{"formula": "intermetallic Ru5Rh", "sg": "Cm", "xc": "DFT (PBEsol)", "bulk modulus [GPa]": 340}
{"formula": "TaRhCu4", "sg": "F-43m", "xc": "SevenNet-l3i5 (machine-learned potential)", "bulk modulus [GPa]": 213}
{"formula": "K2Pt(CN)6", "sg": "P-31m", "xc": "r2SCAN meta-GGA", "bulk modulus [GPa]": 16}
{"formula": "Ti2FeCoIr2Al2", "sg": "P-4m2", "xc": "r2SCAN meta-GGA", "bulk modulus [GPa]": 220}
{"formula": "AgCuS", "sg": "Cmcm", "xc": "r2SCAN meta-GGA", "bulk modulus [GPa]": 51}
{"formula": "Ba6Pt2Zn", "sg": "P-31m", "xc": "r2SCAN meta-GGA", "bulk modulus [GPa]": 18}
{"formula": "V6Mo3AlZn2", "sg": "Immm", "xc": "MACE-MPA-0 (machine-learned potential)", "bulk modulus [GPa]": 173}
{"formula": "SrCdP4O12", "sg": "P21/c", "xc": "r2SCAN meta-GGA", "bulk modulus [GPa]": 52}
{"formula": "tantalum copper carbide (Ta2CuC)", "sg": "R-3m", "xc": "r2SCAN meta-GGA", "bulk modulus [GPa]": 208}
{"formula": "CsRbCaMgSb2", "sg": "Pm", "case": "periodic 2/2 multilayer", "xc": "DFT (PBEsol)", "bulk modulus [GPa]": 20}
{"formula": "intermetallic Sr2Ag2Au", "sg": "C2/m", "xc": "r2SCAN meta-GGA", "bulk modulus [GPa]": 38}
{"formula": "C12H32Se2Si4", "sg": "P-1", "xc": "r2SCAN+rVV10", "bulk modulus [GPa]": 9}
{"formula": "Nb2WAu", "sg": "Cmmm", "xc": "r2SCAN meta-GGA", "bulk modulus [GPa]": 212}
{"formula": "SrMg9Cu3", "sg": "C2/m", "xc": "r2SCAN meta-GGA", "bulk modulus [GPa]": 46}
{"formula": "cesium strontium iron oxide (Cs2SrFe12O20)", "sg": "Fm-3", "xc": "r2SCAN+U", "bulk modulus [GPa]": 78}
{"formula": "EuLiTeH", "sg": "P4/nmm", "xc": "SevenNet-0 (machine-learned potential)", "bulk modulus [GPa]": 37}
{"formula": "C8H13NO3S", "sg": "P2_1", "xc": "r2SCAN+rVV10", "bulk modulus [GPa]": 14}
{"formula": "Au3GaAl2", "sg": "P21/m", "xc": "r2SCAN meta-GGA", "bulk modulus [GPa]": 112}
{"formula": "lanthanum yttrium cobalt silicide (LaYCo2Si2)", "sg": "P4mm", "xc": "r2SCAN meta-GGA", "bulk modulus [GPa]": 70}
{"formula": "Ba3AlAs3", "sg": "Cmce", "xc": "r2SCAN+rVV10", "bulk modulus [GPa]": 42}
{"formula": "Lu3As2Bi", "sg": "P-3m1", "xc": "DFT (PBEsol)", "bulk modulus [GPa]": 78}
{"formula": "Ti3Mn4Si4", "sg": "Immm", "xc": "r2SCAN meta-GGA", "bulk modulus [GPa]": 141}
{"formula": "Pb4CGe3", "sg": "P-4m2", "xc": "HSE12", "bulk modulus [GPa]": 53}
{"formula": "intermetallic Y2MgNi9", "sg": "R3m", "xc": "r2SCAN meta-GGA", "bulk modulus [GPa]": 147}
{"formula": "Ca4Pd5P5", "sg": "Cmcm", "xc": "r2SCAN+rVV10", "bulk modulus [GPa]": 103}
{"formula": "Bi2Ge2O7", "sg": "Fd-3m", "xc": "SCAN", "bulk modulus [GPa]": 197}
{"formula": "C13H16F3NO", "sg": "P-1", "xc": "r2SCAN+rVV10", "bulk modulus [GPa]": 10}
{"formula": "CaZnSn", "sg": "P63mc", "xc": "r2SCAN meta-GGA", "bulk modulus [GPa]": 52}
{"formula": "intermetallic Cu2Ag3", "sg": "C2/m", "xc": "DFT (PBEsol)", "bulk modulus [GPa]": 133}
{"formula": "intermetallic BaNiSn", "sg": "C2/m", "xc": "SevenNet-0 (machine-learned potential)", "bulk modulus [GPa]": 34}
{"formula": "intermetallic TbRhIn5", "sg": "P4/mmm", "xc": "r2SCAN meta-GGA", "bulk modulus [GPa]": 80}
{"formula": "wurtz-stannite Li2CdSiS4", "xc": "r2SCAN meta-GGA", "bulk modulus [GPa]": 44}